| formula | space group | system | method | surface ionization energy [eV] |
|---|---|---|---|---|
| CaAl2Se2S2 | Cccm | (001) surface, ending in half a plane of Ca over Se, from the bulk band edges | HSE06 hybrid DFT | 5.32 |
| H4NI | P4/nmm | sheet, 2 layers | BEEF-vdW | 6.81 |
| SrMgP3O2N5 | P21/c | (001) surface, ending in P over 2 N, from the bulk band edges | r2SCAN meta-GGA | 5.69 |
| CaLu2O4 (110) surface | P4122, tetragonal | - | r2SCAN meta-GGA | 4.99 |